Ta-Mn-Fe-Ru compound Ta2MnFeRu4 [I4/mmm] | r²SCAN | unit cell volume (Z = 2) 233.8 Å³
Y3Te2Se [P-3m1] | PET-OMat-S (machine-learned potential) | unit cell volume 165.2 Å³ | number of formula units Z 1